Q: What does DFT (r2SCAN) give for Y3GaO6 (space group Cmc21) (at 4 GPa)?
A: The min. optical phonon freq. at Γ (imag. as negative) is 94.72 cm-1.